Simulation summary

tetragonal Li₂IrPdN [P4/mmm]; DFT (r2SCAN); real part ε1 of the complex permittivity for 633 nm light: 1.4; imaginary part of the relative permittivity at 633 nm: 22
β-osmium tetraphosphide; r2SCAN shifted to the HSE06 gap; static refractive index n(0): 3.65; ε_inf: 13.4; refractive index at 589 nm: 4.14; double refraction at long wavelengths: 0.124; birefringence value (Δn) at λ = 589 nm: 0.215; photon energy at which the direct absorption coefficient reaches 1 μm⁻¹: 2.30 eV